Computed values

Within HSE06, the Bi 4f7/2 core level of HfRhBi in F-43m is found to have a binding energy with respect to the top of the valence band of 155.58 eV.
The Te 3d5/2 core level of rock-salt PbTe in Fm-3m was studied in HSE06, where its binding energy with respect to the top of the valence band equals 568.77 eV.
The Ba 3d core level of Ba2CaS3 in Immm (reference: barium, in space group 229) was studied in r2SCAN, where its binding energy with respect to the top of the valence band equals 778.51 eV, its binding energy shift ΔEB equals -1.99 eV, its core-level binding energy shift due to initial-state effects equals -3.50 eV and its final-state contribution to the CLS equals 1.51 eV.
The Nb 3d5/2 core level of CuNbO3F in P-1 was studied in HSE06, where its binding energy with respect to the top of the valence band equals 203.10 eV.
Within r2SCAN, the Al 2p core level of chalcopyrite silver aluminum disulfide (reference: aluminium, in space group 225) is found to have a binding energy with respect to the top of the valence band of 73.29 eV, a binding energy shift ΔEB of 0.59 eV, a core-level binding energy shift due to initial-state effects of -0.60 eV and a final-state contribution to the CLS of 1.19 eV.
The Si 2p core level of Ag2SiS3 in P21/c (reference: silicon, in space group 227) was studied in r2SCAN, where its binding energy with respect to the top of the valence band equals 100.65 eV, its binding energy shift ΔEB equals 1.86 eV, its core-level binding energy shift due to initial-state effects equals 1.29 eV and its final-state contribution to the CLS equals 0.57 eV.
The Bi 4f7/2 core level of BFO in R3m was studied in HSE06, where its binding energy with respect to the top of the valence band equals 155.28 eV.
Within r2SCAN, the As 3d core level of cubic boron arsenide in F-43m (reference: arsenic, in space group 166) is found to have a binding energy with respect to the top of the valence band of 41.57 eV, a binding energy shift ΔEB of -0.13 eV, a core-level binding energy shift due to initial-state effects of -0.81 eV and a final-state contribution to the CLS of 0.68 eV.
The Cu 2p3/2 core level of copper zinc tin sulfide in I-4 was studied in HSE06, where its binding energy with respect to the top of the valence band equals 929.45 eV.
The Te 3d core level of beryllium telluride in F-43m (reference: NiTe2, in space group 164) was studied in r2SCAN, where its binding energy with respect to the top of the valence band equals 572.51 eV, its binding energy shift ΔEB equals -0.11 eV, its core-level binding energy shift due to initial-state effects equals -1.38 eV and its final-state contribution to the CLS equals 1.28 eV.
Within r2SCAN, the Bi 4f core level of Bi12SnO20 in I23 (reference: bismuth, in space group 166) is found to have a binding energy with respect to the top of the valence band of 157.05 eV, a binding energy shift ΔEB of 0.05 eV, a core-level binding energy shift due to initial-state effects of -1.14 eV and a final-state contribution to the CLS of 1.20 eV.